Computed values

r2SCAN predicts that NaGa2VO6 (space group #15) has an energy above the hull (EAH) of 58 meV per atom, a cohesive energy per atom of 5.08 eV per atom and a crystal density of 3.89 g/cc. r2SCAN predicts that Ce2CoGa9Ge2 (space group #129) has a magnetization M of 0.00 μ_B/atom. r2SCAN predicts that Cs2K2OsO4 (space group #12) has an abs(m_spin) on Os (SOC) of 0.78 μB. HISS+SOC predicts that L12 TaRh3 (+2.4% [001] uniaxial strain) has a density of states within about 0.2 eV of the Fermi energy of 0.298 states/eV per atom, an average Fermi velocity of 7.298 10⁵ m/s, an elastic strain energy of 8.699 meV per atom and a σ_uniaxial (tensile > 0) of 8.608 GPa. r2SCAN gives Cs2KMgF6 (space group Fm-3m) an average Bader volume of Cs of 34.1 Å^3, an average Bader volume of K of 17.8 Å^3, an average Bader volume of Mg of 4.4 Å^3 and an average Bader volume of F of 16.1 Å^3. r2SCAN+rVV10 with HSE06 band edges gives the Ga2AsP(001) [P-4m2] [zincblende (100)]/ZnGa2Se4(100) [I-4] heterointerface a valence band discontinuity ΔE_v (positive if higher in the film) of 1.53 eV and a conduction band discontinuity ΔE_c (positive if higher in the film) of 0.86 eV. r2SCAN+rVV10 gives TiAl(101)/MoN(10−10) (remark: this method failed its lab check) a work of interfacial separation per unit area of 3.37 J/m2, a work of adhesion (capped at twice the metal surface energy) of 3.37 J/m2 and an angle of contact of 50 degrees. r2SCAN gives Ca3Zn4Ga4 (space group #71) a shear modulus of 29.6 GPa, a Young's modulus of elasticity of 74.9 GPa, a negative ratio of transverse to axial strain of 0.27, a crystal density of 4.88 g/cc, a K of 47.7 GPa and a Ranganathan–Ostoja-Starzewski anisotropy index of 2.4. r2SCAN predicts that the (110) surface of half-Heusler YAuSn (space group F-43m) (ending in YAuSn over YAuSn) has a theoretical band gap at the surface of 0.00 eV. r2SCAN+rVV10 predicts that TlCeAlS4 (space group #11) has a V_zz at the Tl nucleus of 5.80 ×10²¹ V/m², an EFG asymmetry parameter η at the Tl site of 0.78, a V_zz at the Al nucleus of -1.38 ×10²¹ V/m², an EFG asymmetry parameter η at the Al site of 0.18, a magnitude of the Al quadrupole coupling constant of 4.88 MHz and a highest nuclear quadrupole resonance frequency of aluminum of 1.45 MHz. r2SCAN+U predicts that Ba2Nd2Fe4O11 (space group Cmmm) has a stiffness coefficient c44 of 80.5 GPa, a stiffness coefficient c55 of 118 GPa and a stiffness coefficient c66 of 78.4 GPa. HSE06 predicts that Co on Ta's site in amorphous Ta2O5 (remark: this method missed its lab check; a learned potential made the glass; only 3 of 6 sites gave a value) has a standard deviation over sites of the vertical charge transition level above the VBM, charge -1 to 0 of 0.18 eV and a standard deviation over sites of the vertical charge transition level above the VBM, charge -2 to -1 of 0.13 eV. r2SCAN gives the La21Mn8C12Sb7 (111) surface (space group #225) (3 Mn termination above 3 C) an electron work function of 3.24 eV. r2SCAN predicts that NbV2Pt9 (space group P4/mmm) has a theoretical band gap of 0.00 eV. r2SCAN gives Ta4GeSiC2 (space group #187) an optical dielectric constant (real part, 633 nm) of 4.4 and an Im(ε) at 633 nm of 25. SevenNet-0 (machine-learned potential) predicts that Mg3N2 (space group #194) (-0.75% (0001) biaxial strain) has a lowest zone-center optical phonon frequency (negative if imaginary) of 124.5 cm^-1. SevenNet-l3i5 (machine-learned potential) predicts that RuRh4Ni (space group #38) has a formation energy from the elements of 0.05 eV per atom. HSE06 gives substitutional tellurium on the antimony site in TmPtSb (space group #216) (remark: 4f levels left out) an E(+1/0) - E_VBM of 0.61 eV and a donor ionization energy (+1/0) of 0.00 eV. r2SCAN gives Ti4Mn (space group I4/m) a shear modulus of 46.5 GPa, a Young's modulus of elasticity of 125 GPa, a negative ratio of transverse to axial strain of 0.34, a crystal density of 5.25 g/cc, a K of 130 GPa and a Ranganathan–Ostoja-Starzewski anisotropy index of 1.7. r2SCAN predicts that NaCuZrSe2S (space group #63) has an a-axis hole mass m_h,a of 0.22 m₀, a m*_h,∥c of 1.1 m₀ and a b-axis hole effective mass of 4.5 m₀. r2SCAN+rVV10 predicts that BaLaAuTeSe2 (space group #63) has an a-axis hole mass m_h,a of 0.26 m₀, a m*_h,∥c of 1.1 m₀ and a b-axis hole effective mass of 12 m₀. r2SCAN gives Ag4(SO4)Se (space group #198) a V/N of 16.0 Å³ per atom. r2SCAN gives Mg2InAl (space group #47) a V_zz at the Mg nucleus of 0.02 ×10²¹ V/m², a V_zz at the In nucleus of 3.10 ×10²¹ V/m², an EFG asymmetry parameter η at the In site of 0.69, a magnitude of the In quadrupole coupling constant of 57.9 MHz, a highest nuclear quadrupole resonance frequency of indium of 9.26 MHz and a V_zz at the Al nucleus of -0.82 ×10²¹ V/m². r2SCAN with spin–orbit coupling predicts that electrons in BaMgSiO4 (space group P63) has a 300 K Seebeck coefficient when doped to 1e+18 carriers per cubic centimeter of -395 μV/K, a 300 K Seebeck coefficient when doped to 1e+19 carriers per cubic centimeter of -207 μV/K and a 300 K Seebeck coefficient when doped to 1e+20 carriers per cubic centimeter of -71 μV/K.